According to r²SCAN, the tantalum nickel germanide TaNiGe in P4/nmm has a field gradient Vzz (Ta) of -10.7 ×10²¹ V/m², a field gradient's asymmetry (Ta) of 0.00, a quadrupole coupling size (Ta) of 823 MHz, a highest NQR line (Ta) of 176 MHz, a field gradient Vzz (Ni) of 0.56 ×10²¹ V/m² and a field gradient's asymmetry (Ni) of 0.00. According to r2SCAN+rVV10, Cu2InTe3 in Cc has a free path beyond which half of the heat is carried at 300 K by the Boltzmann equation in r2SCAN of 163.9 nm and a share of the heat-carrying phonons' scattering that is by four-phonon collisions at 300 K by the Boltzmann equation in r2SCAN of 19.2 %. At the r2SCAN+rVV10 level, C4HCl2NO2 in P2_1/c shows a nearest neighbours (H–N) of 1.03 Å, a nearest neighbours (C–O) of 1.21 Å, a nearest neighbours (C–C) of 1.34 Å and a nearest neighbours (C–Cl) of 1.68 Å. At the r²SCAN level, the cobalt palladium selenide CoPd2Se4 in C2/m shows a mean Bader basin volume (Co) of 10.7 Å³, a mean Bader basin volume (Pd) of 16.0 Å³ and a mean Bader basin volume (Se) of 21.4 Å³. At the rVV10 level, diamond-cubic Ge shows an isotropic shear modulus of 41.1 GPa, an isotropic Young's modulus of 98.8 GPa, an isotropic Poisson's ratio of 0.204, an elastic constant C11 of 95.7 GPa, an elastic constant C12 of 35.5 GPa and an elastic constant C13 of 35.5 GPa. As measured, it has a shear modulus of 53.82 GPa (298 K, quasi-isotropic), a Young's modulus of 130 GPa, a Poisson's ratio of 0.273 (300 K), a C11 of 128.4 GPa (diamond, 298 K) and a C12 of 48.8 GPa (single crystal, 298 K). According to r²SCAN, AsBaCr2O10 in P-1 has a volume of 15 Å³ per atom. According to r²SCAN, intermetallic La5RuZn2 in Pbam has a permittivity at 633 nm (ε1) of -4.8 and a permittivity at 633 nm (ε2) of 21. At the PBEsol level, the osmium aluminum silicide Os6AlSi in P4/mmm (on the lattice of Ni6AlSi) (remark: without LO-TO splitting) shows a top optical phonon of 498 cm⁻¹.